Q: What does HSE06 hybrid DFT give for La7Cu16ZnO32 (P1)?
A: The formation energy is -1.53 eV/atom.

Q: What does r²SCAN+rVV10 give for rhombohedral RbCu₂PuBr₆ (R3̄)?
A: The formation energy is -1.24 eV/atom.

Task: estimate the DFT (PBEsol) result for orthorhombic TaW₅Mo (Fmm2).
Answer: formation energy -0.04 eV/atom

Task: estimate the r2SCAN meta-GGA result for Ti3Zn2O (P4132).
Answer: formation energy -1.15 eV/atom